Sr3CaTi4O12 [Pm] by DFT-PBEsol -> K_0 156 GPa
Pt2Zr2Sc [I4/mmm] by DFT (r2SCAN) -> K_0 141 GPa
Zr3HfO8 [C222] by MACE-MPA-0 (machine-learned potential) -> K_0 156 GPa
MgCaBaAs2 [Cmc2_1] by r2SCAN+rVV10 -> K_0 45 GPa
BeHg4Se5 [I-4] by r2SCAN+rVV10 -> K_0 58 GPa
VCr3 [Fm-3m] by DFT (r2SCAN) -> K_0 115 GPa
AuPt6W [P4/mmm] by DFT (r2SCAN) -> K_0 259 GPa
Ti4VRh3 [I4/mmm] by DFT (r2SCAN) -> K_0 195 GPa
P4S3 [Pnma] by r2SCAN+rVV10 -> K_0 11 GPa [experimental value: P4S3 (α, Pnma): bulk modulus 5.9 GPa (298 K, isothermal)]
Cu2LaCa [Amm2] by DFT (r2SCAN) -> K_0 44 GPa
V3OF11 [Pc] by r2SCAN+U+rVV10 -> K_0 27 GPa
Ac4AsPH4Br2 [C2/m] by DFT-PBEsol -> K_0 56 GPa
NiCeGe [P6_3/mmc] by DFT (r2SCAN) -> K_0 96 GPa
Be3TeSe2 [Cmc21] by r2SCAN+rVV10 -> K_0 73 GPa
Ga4Ni9Mn3 [P4/mmm] by DFT (r2SCAN) -> K_0 175 GPa
In2Sc2As3F3 [C2] by PET-MAD-S 1.6+D3(BJ) (machine-learned potential) -> K_0 47 GPa
Gd5Ge3O [P6_3/mcm] by DFT (r2SCAN) -> K_0 85 GPa
Ga12Rh6Ba [R-3m] by DFT (r2SCAN) -> K_0 111 GPa
K3SbSe3 [P213] by r2SCAN+rVV10 -> K_0 17 GPa
Pt3NiO8 [R-3m] by r2SCAN+rVV10 -> K_0 90 GPa
Mo2WTaP4 [Amm2] by PET-OMat-S (machine-learned potential) -> K_0 209 GPa
Ti3GeO8 [C222] by DFT (r2SCAN) -> K_0 200 GPa
InPd9Sb2 [P4/mmm] by DFT (r2SCAN) -> K_0 162 GPa
TiNdGe [P4/nmm] by DFT (r2SCAN) -> K_0 79 GPa